Computed values

- Cd3Sr5 (I4/mcm): r²SCAN formation energy of the most stable exchange antisite pair 1.26 eV
- MoTbO4Cl (C2/m): r2SCAN shifted to the HSE06 gap refractive index in the long-wavelength limit 1.95, high-frequency dielectric constant 3.81, refractive index at a wavelength of 589 nm 2.00, long-wavelength Δn 0.122, birefringence at a wavelength of 589 nm 0.134, V-number 28
- HgCu2GeTe2Se2 (C2), conduction-band electrons: r2SCAN + SOC (remark: The undoped crystal's own electrons and holes change the coefficient by 10 μV/K or more up to 10¹⁹ per cm³ at 300 K, up to 10¹⁹ at 600 K and up to 10²⁰ at 900 K, and the second set's often at heavier doping and lower temperature too. Those values hang on the overlap, and on giving electrons and holes the same relaxation time. r2SCAN can close a real gap. HSE06 gives these bands a gap of 0.34 eV) S (900 K, doping 1e+18 cm⁻³) -63 uV/K, S (900 K, doping 1e+19 cm⁻³) -74 uV/K, S (900 K, doping 1e+20 cm⁻³) -113 uV/K
- Y2Te (Pnma): r2SCAN+rVV10 μ_0M_s 0.070 T, spin polarisation at the Fermi level 6 %
- GaBiCa2O6 (P21/c), conduction-band electrons: r2SCAN + SOC S (900 K, doping 1e+18 cm⁻³) -580 uV/K, S (900 K, doping 1e+19 cm⁻³) -383 uV/K, S (900 K, doping 1e+20 cm⁻³) -196 uV/K, S (900 K, doping 1e+21 cm⁻³) -66 uV/K
- RuNi4W (Cmmm): r²SCAN calculated electronic band gap 0.00 eV
- MoCaSrBaO6 (F-43m): r²SCAN (remark: has imaginary modes; without LO-TO splitting) top zone-centre optical mode 833 cm⁻¹
- Ta2AgO6 (C2/m): r²SCAN average electron effective mass 2.30 m₀